DFT results

[r2SCAN+rVV10] AmTc2O8 (P-3m1, trigonal): average QTAIM charge of Am = 2.14 e, average QTAIM charge of Tc = 2.55 e, average QTAIM charge of O = -0.90 e
[r2SCAN+rVV10] PtBi4 (C2/c, monoclinic): average QTAIM charge of Pt = -0.92 e, average QTAIM charge of Bi = 0.23 e
[r2SCAN] Zr4Ir7Ga6 (Im-3m, cubic): average QTAIM charge of Zr = 1.83 e, average QTAIM charge of Ir = -1.21 e, average QTAIM charge of Ga = 0.20 e
[r2SCAN+rVV10] CePuH2Cl4 (P-6m2, hexagonal): average QTAIM charge of Ce = 1.96 e, average QTAIM charge of Pu = 1.93 e, average QTAIM charge of H = -0.57 e, average QTAIM charge of Cl = -0.69 e
[r2SCAN] CaAgGe2 (P21/m): average QTAIM charge of Ca = 1.41 e, average QTAIM charge of Ag = -0.26 e, average QTAIM charge of Ge = -0.57 e
[r2SCAN+rVV10] Y2BiAs (R-3m): average QTAIM charge of Y = 1.76 e, average QTAIM charge of Bi = -1.63 e, average QTAIM charge of As = -1.88 e
[r2SCAN] U2PS (R-3m, rhombohedral): average QTAIM charge of U = 1.61 e, average QTAIM charge of P = -1.74 e, average QTAIM charge of S = -1.48 e
[r2SCAN+U] FePO4 (P-1): average QTAIM charge of Fe = 2.01 e, average QTAIM charge of P = 3.89 e, average QTAIM charge of O = -1.48 e
[r2SCAN] CaLa2Rh4Ga3 (P-4m2, tetragonal): average QTAIM charge of Ca = 1.22 e, average QTAIM charge of La = 1.57 e, average QTAIM charge of Rh = -1.11 e, average QTAIM charge of Ga = 0.02 e
[r2SCAN] WMnCo (Imma, orthorhombic): average QTAIM charge of W = 0.32 e, average QTAIM charge of Mn = 0.19 e, average QTAIM charge of Co = -0.51 e
[r2SCAN] Sr2Ir4Ge3Sb (P-4m2, tetragonal): average QTAIM charge of Sr = 1.42 e, average QTAIM charge of Ir = -1.05 e, average QTAIM charge of Ge = 0.29 e, average QTAIM charge of Sb = 0.50 e
[r2SCAN] ZrTiCSe (P-6m2, hexagonal): average QTAIM charge of Zr = 1.75 e, average QTAIM charge of Ti = 1.62 e, average QTAIM charge of C = -2.13 e, average QTAIM charge of Se = -1.24 e